BAlIn2Sb2As2 in Amm2 | PET-OMAD-S (machine-learned potential) | unit cell volume (16 atoms) 406.6 Å³
Fr2PdH6 in Fm-3m | r²SCAN | unit cell volume 771.2 Å³ | number of formula units Z 4
TlMgYCl6 in P312 | GGA-PBEsol | unit cell volume 265.3 Å³ | number of atoms in the cell 9
CN in Pnnm | optB88-vdW | cell volume 49.93 Å³ | number of formula units Z 4 | volume per atom 6.241 Å³
MgNi2Ga in Fm-3m | MS1 | volume of the conventional unit cell 198.9 Å³ | number of atoms in the cell 16
Y2Co5Si4 in Fmmm | r²SCAN | unit cell volume (Z = 4) 629.6 Å³ | volume per atom 14.31 Å³
VO(AsO4) in P4/n | r2SCAN+U | cell volume V (14 atoms) 172.2 Å³
Co4Pt in I4/m | r²SCAN | unit cell volume (Z = 2) 118.8 Å³
YCuW2O8 in P2/c | HSE | cell volume V 298.6 Å³ | number of formula units Z 2
delafossite PtCoO2 | optB86b-vdW | volume of the unit cell (hexagonal axes, Z = 3) 123.9 Å³ | volume per atom 10.32 Å³
Sc4O3S3 in P2/m | r2SCAN+D3(BJ) | unit cell volume 154.9 Å³ | number of formula units Z 1
Zn2Hg3SSe4 in R3m | r²SCAN | unit cell volume (hexagonal axes) 781.6 Å³ | number of formula units Z 3 | volume per atom 26.05 Å³